Simulation summary

At the r2SCAN level, Pt$_2$NiGe (No. 140) shows an energy above hull of 54 meV/atom, a cohesive energy of 5.25 eV/atom, a states at Fermi level of 0.20 per eV per atom, an unenhanced Sommerfeld coefficient of 1.92 mJ/(mol K²), a density of 15.51 g/cm³ and a formation energy with spin-orbit coupling of -0.256 eV/atom.

According to r2SCAN+rVV10, (In$_2$O$_3$)$_{0.518}$(Ga$_2$O$_3$)$_{0.3}$(SiO$_2$)$_{0.182}$ glass (remark: a learned potential made the glass) has a vibrational entropy at 300 K of 2.48 k_B per atom and a zero-point energy of 68.8 meV/atom.